Simulation summary

Q: What does PBEsol give for La1 Pd1 Pt2 Si2 in P-3m1?
A: The conventional cell volume is 106.0 Å³ and the number of atoms in the cell is 6.

Q: What does r²SCAN give for Cs2LiF3 in Cmcm?
A: The unit cell volume (24 atoms) is 494.6 Å³.